crystal  space group  method  HSE06 spin splitting at the conduction band minimum [meV]  HSE06 k-linear spin-splitting coefficient at the CBM [eV Å]  Rashba-like share of the spin pattern at the bottom of the conduction band (HSE06 hybrid functional) [%]  single-axis share of the spin texture at the conduction band minimum in HSE06 [%]  HSE06 overall share of conduction-band-edge spins along a single axis [%]  ΔE_valley (VBM, HSE06) [meV]
orthorhombic Cs2BaCdBiAs  Pmc21, orthorhombic  HSE06 with spin-orbit coupling  63  2.14  70  96  95  0.000